When copper metasilicate [Ibam, no. 72] is calculated with mBJ (remark: another spin order may be lower), the total magnetic moment is 1.0 μB per formula unit.

We ran r2SCAN+rVV10 on GaHIP [P3m1, no. 156] and found that its total magnetic moment is 0.00 μB per formula unit.

We ran r2SCAN on Ga₂La₂Pb₃ [C2/m, no. 12] and found that its total magnetic moment is 0.00 μB per formula unit.

When AgO₄V [C2/c, no. 15] is calculated with r2SCAN, the total magnetic moment is 0.00 μB per formula unit.

When La2ZnVO6 [P4/mmm] is calculated with PBE (remark: another spin order may be lower), the total magnetic moment is 0.90 μB per formula unit.

When Mg₃O₆W [R3, no. 146] is calculated with r2SCAN+rVV10, the total magnetic moment is 0.00 μB per formula unit.

When Ba₂Li₁₄Pt₃ [R-3m, no. 166] is calculated with r2SCAN, the total magnetic moment is 0.00 μB per formula unit.

When sodium tetrafluoroborate [P3₁21, no. 152] is calculated with r2SCAN, the total magnetic moment is 0.00 μB per formula unit.

We ran PBEsol on AuNbPd [Imm2, no. 44] and found that its total magnetic moment is 0.00 μB per formula unit.

We ran r2SCAN+rVV10 on MnRh2Pb4 [P4/mmm] (remark: not the ground state) and found that its total magnetic moment is 0.00 μB per formula unit.

When AgCoF₄ [Cmmm, no. 65] is calculated with PBEsol+U (remark: not the ground state), the total magnetic moment is 4.00 μB per formula unit.

We ran HSE06 on MnN₂W [P6₃/mmc, no. 194] (remark: other calculations of this phase find no net moment) and found that its total magnetic moment is 4.99 μB per formula unit.

We ran PW91 on iron mononitride [I4/mmm, no. 139] and found that its total magnetic moment is 0.00 μB per formula unit.

When As₈BeCd₂Zn [C222, no. 21] is calculated with r2SCAN+rVV10, the total magnetic moment is 0.00 μB per formula unit.

We ran HSE12 on MnNi₃ [R-3m, no. 166] and found that its total magnetic moment is 5.98 μB per formula unit.

When LaO₅Os [C2/c, no. 15] is calculated with r2SCAN, the total magnetic moment is 0.00 μB per formula unit.

We ran r2SCAN+U on Na9Tl3NiCo7W6O32 [Cm] and found that its total magnetic moment is 0.00 μB per formula unit.

When MoO₁₂ReSr₂TcTl [P2/c, no. 13] is calculated with r2SCAN (remark: the magnetic order is undecided), the total magnetic moment is 1.00 μB per formula unit.

When MnCoAs2 [P-3m1] is calculated with r2SCAN, the total magnetic moment is 4.3 μB per formula unit.

When Ga₃LaPd₂ [P6/mmm, no. 191] is calculated with r2SCAN, the total magnetic moment is 0.00 μB per formula unit.

When RhS₄Se₂V₂ [P3m1, no. 156] is calculated with HSE06 (remark: another spin order may be lower), the total magnetic moment is 2.07 μB per formula unit.

We ran r2SCAN on CuH₅Mn₂ [Imm2, no. 44] and found that its total magnetic moment is 6.0 μB per formula unit.

We ran r2SCAN on CuF₇Hg [P-1, no. 2] and found that its total magnetic moment is 0.00 μB per formula unit.

When LiMnO₃ [C2/m, no. 12] is calculated with HSE06, the total magnetic moment is 0.00 μB per formula unit.